First-principles data

At the r²SCAN+SOC level, tetragonal MoSi₂Ta₅ (#115) shows a volume of 16 Å³/atom.